[DFT-r2SCAN] AgGaAl4S8 (P-42m): electric field gradient V_zz at Al = -2.18 ×10²¹ V/m², Al-site field-gradient asymmetry parameter = 0.36, absolute value of the nuclear quadrupole coupling constant of aluminum = 7.74 MHz, max. NQR freq. (Al) = 2.27 MHz
[r²SCAN+U] monoclinic Cu2SnF8 (C2/m): electric field gradient V_zz at Cu = 23.7 ×10²¹ V/m², Cu-site field-gradient asymmetry parameter = 0.66, absolute value of the nuclear quadrupole coupling constant of copper = 126 MHz, max. NQR freq. (Cu) = 67.3 MHz, electric field gradient V_zz at Sn = 5.69 ×10²¹ V/m², Sn-site field-gradient asymmetry parameter = 0.28
[DFT-r2SCAN] C15 CaPd2: electric field gradient V_zz at Ca = 0.00 ×10²¹ V/m²
[r²SCAN+rVV10] orthorhombic Pb2SnSe3 (Immm): electric field gradient V_zz at Pb = -0.34 ×10²¹ V/m², Pb-site field-gradient asymmetry parameter = 0.09, electric field gradient V_zz at Sn = 0.24 ×10²¹ V/m², Sn-site field-gradient asymmetry parameter = 0.20
[DFT-r2SCAN] MnCo2 (Fd-3m): electric field gradient V_zz at Mn = 0.00 ×10²¹ V/m², electric field gradient V_zz at Co = -2.04 ×10²¹ V/m², Co-site field-gradient asymmetry parameter = 0.00, absolute value of the nuclear quadrupole coupling constant of cobalt = 20.7 MHz, max. NQR freq. (Co) = 4.44 MHz
[DFT-r2SCAN] orthorhombic CrFeB (Ima2): electric field gradient V_zz at Cr = 2.01 ×10²¹ V/m², Cr-site field-gradient asymmetry parameter = 0.44, absolute value of the nuclear quadrupole coupling constant of chromium = 7.28 MHz, max. NQR freq. (Cr) = 3.76 MHz, electric field gradient V_zz at Fe = -2.54 ×10²¹ V/m², Fe-site field-gradient asymmetry parameter = 0.17
[DFT-r2SCAN] rhombohedral Sc2PSe (R-3m): electric field gradient V_zz at Sc = 0.21 ×10²¹ V/m², Sc-site field-gradient asymmetry parameter = 0.00, absolute value of the nuclear quadrupole coupling constant of scandium = 1.10 MHz, max. NQR freq. (Sc) = 0.235 MHz, electric field gradient V_zz at P = 0.10 ×10²¹ V/m², P-site field-gradient asymmetry parameter = 0.00
[r²SCAN+rVV10] Sc3HfSb4 (Cmmm): electric field gradient V_zz at Hf = 2.38 ×10²¹ V/m², Hf-site field-gradient asymmetry parameter = 0.27, absolute value of the nuclear quadrupole coupling constant of hafnium = 194 MHz, max. NQR freq. (Hf) = 41.3 MHz
[DFT-r2SCAN] tetragonal NiAu2 (I4/mmm): electric field gradient V_zz at Ni = -9.13 ×10²¹ V/m², Ni-site field-gradient asymmetry parameter = 0.11, absolute value of the nuclear quadrupole coupling constant of nickel = 35.8 MHz, max. NQR freq. (Ni) = 17.9 MHz
[r²SCAN+rVV10] cubic Ir4SnBi12 (Im-3): electric field gradient V_zz at Sn = 0.00 ×10²¹ V/m², electric field gradient V_zz at Bi = -38.7 ×10²¹ V/m², Bi-site field-gradient asymmetry parameter = 0.82, absolute value of the nuclear quadrupole coupling constant of bismuth = 395 MHz, max. NQR freq. (Bi) = 62.1 MHz
[DFT-r2SCAN] DyFe4Al8 (I4/mmm): electric field gradient V_zz at Fe = -2.25 ×10²¹ V/m², Fe-site field-gradient asymmetry parameter = 0.22
[DFT-r2SCAN] tetragonal BaRuIrGe2 (I-4m2): electric field gradient V_zz at Ba = -15.6 ×10²¹ V/m², Ba-site field-gradient asymmetry parameter = 0.00, absolute value of the nuclear quadrupole coupling constant of barium = 89.2 MHz, max. NQR freq. (Ba) = 44.6 MHz, Ru-site field-gradient asymmetry parameter = 0.00
[DFT-r2SCAN] orthorhombic YZrFe6B4 (Pmmm): electric field gradient V_zz at Y = 3.85 ×10²¹ V/m², Y-site field-gradient asymmetry parameter = 0.10, electric field gradient V_zz at Zr = 0.96 ×10²¹ V/m², Zr-site field-gradient asymmetry parameter = 0.87, absolute value of the nuclear quadrupole coupling constant of zirconium = 4.10 MHz, max. NQR freq. (Zr) = 1.11 MHz
[DFT-r2SCAN] tetragonal La2Ag4GaAl3 (P-4m2): electric field gradient V_zz at La = 5.43 ×10²¹ V/m², La-site field-gradient asymmetry parameter = 0.29, absolute value of the nuclear quadrupole coupling constant of lanthanum = 27.1 MHz, max. NQR freq. (La) = 5.75 MHz, electric field gradient V_zz at Ga = -3.78 ×10²¹ V/m², Ga-site field-gradient asymmetry parameter = 0.00
[DFT-r2SCAN] V2Fe3Pt4 (C2/m): electric field gradient V_zz at V = 2.02 ×10²¹ V/m², V-site field-gradient asymmetry parameter = 0.92, absolute value of the nuclear quadrupole coupling constant of vanadium = 2.54 MHz, max. NQR freq. (V) = 0.495 MHz
[r²SCAN+rVV10] monoclinic C16H12Cu2HgI4N2S (C2/c): electric field gradient V_zz at N = -5.29 ×10²¹ V/m², N-site field-gradient asymmetry parameter = 0.24, absolute value of the nuclear quadrupole coupling constant of nitrogen = 2.61 MHz, max. NQR freq. (N) = 2.11 MHz, electric field gradient V_zz at Cu = -4.23 ×10²¹ V/m², Cu-site field-gradient asymmetry parameter = 0.28